Simulation summary

At the r2SCAN level, ZnCuSc (space group P-62m) shows a formation energy of -0.34 eV/atom. According to r2SCAN, MnFePd6 (space group P4/mmm) has a formation energy of -0.26 eV/atom. According to r2SCAN+rVV10, TiSnCl6 (space group C2/m) has a formation energy of -1.60 eV/atom. At the r2SCAN level, PtCa2Ge3 (space group Fmmm) shows a formation energy of -0.81 eV/atom. According to r2SCAN, AgCsTeF6 (space group P1) has a formation energy of -2.19 eV/atom. At the r2SCAN+D3(BJ) level, Ta2ZrC2 (space group Immm) shows a formation energy of -0.82 eV/atom. At the r2SCAN level, Ru2ErSi2 (space group I4/mmm) shows a formation energy of -0.97 eV/atom. At the r2SCAN level, V2TaRbO8 (space group Pnma) shows a formation energy of -2.73 eV/atom. At the r2SCAN+U level, CdAg2O4 (space group I41/a) shows a formation energy of -0.55 eV/atom. According to r2SCAN, NpCdK2O6 (space group Fm-3m) has a formation energy of -2.06 eV/atom. According to r2SCAN+rVV10, C4H4Br2O2 (space group Pbca) has a formation energy of -0.30 eV/atom. At the TM level, BiZrHf (space group I4/mmm) shows a formation energy of -0.26 eV/atom.